Simulation summary

## orthorhombic Ni2LaCa [Amm2, no. 38]
r2SCAN meta-GGA results
remark: metallic, and in good metals electrons carry most of the heat
B/G: 2.30
longitudinal wave speed cL: 3.58 km/s
transverse speed of sound: 1.88 km/s
average sound velocity: 2.10 km/s
T_Debye: 222 K
minimum phonon thermal conductivity: 0.52 W m-1 K-1

## monoclinic caesium dihydrogen phosphate [P21/m, no. 11]
r2SCAN meta-GGA results
ΔEf: -1.96 eV atom⁻¹
measured: formation enthalpy -374 kcal/mol (298 K)

## orthorhombic Ga2PdLa [Cmmm, no. 65]
r2SCAN meta-GGA results
avg. Bader vol. (La): 22.9 Å^3
avg. Bader vol. (Pd): 21.7 Å^3
avg. Bader vol. (Ga): 20.4 Å^3

## monoclinic Ga6Cu6Y [C2/m, no. 12], Si on the Ga site (SiGa) (site 3 of 3), 1 out of 12
r2SCAN meta-GGA results
substitutional energy: 0.34 eV

## Co8Ir [I4/mmm]
r2SCAN meta-GGA results
calculated density: 10.77 g/cm3
cohesion energy: 4.98 eV atom⁻¹
density of states at the Fermi energy: 0.71 per eV per atom

## monoclinic Al2ZnSe2S2 [C2, no. 5]
r2SCAN meta-GGA results
elastic constant C46: 0.0 GPa

## HfVNi2Ge4 [P4mm]
DFT (PBEsol) results
electronic DOS in a window of about ±0.2 eV centered on the Fermi energy: 0.750 states/eV per atom
electron spin polarization in an energy window around EF: -7.99 %
maximum atom-resolved spin moment: 0.306 μB

## tetragonal CuPd3La2P4 [P-4m2, no. 115]
r2SCAN meta-GGA results
number of 5d electrons per lanthanum atom in filled states: 2.2
centroid of the occupied La 5d PDOS (EF = 0): -3.27 eV
number of 4f electrons per lanthanum atom in filled states: 0.2
centroid of the occupied La 4f PDOS (EF = 0): -2.11 eV
number of 4d electrons per palladium atom in filled states: 9.1
centroid of the occupied Pd 4d PDOS (EF = 0): -4.13 eV

## body-centered cubic Mo (110) deposited on cubic SrO (100), coincidence cell 2
r2SCAN+rVV10 results
remark: this method failed a lab check: work of separation
interface separation energy: 1.08 J/m2

## hexagonal MoWB8 [P-6m2, no. 187], (20-23) surface plane
r2SCAN meta-GGA results
surface energy per unit area: 3.28 J/m2

## monoclinic Ti3ZrSe12 [Cm, no. 8], ε_[100] = +1%, uniaxial
HSE06+D3 results
theoretical direct band gap: 0.871 eV
strain energy per atom: 0.505 meV per atom
uniaxial normal stress (compression negative): 0.903 GPa

## CaSc2Cu3 [P4/mmm]
PET-OMat-S (machine-learned potential) results
atomic volume: 18.8 Å³ per atom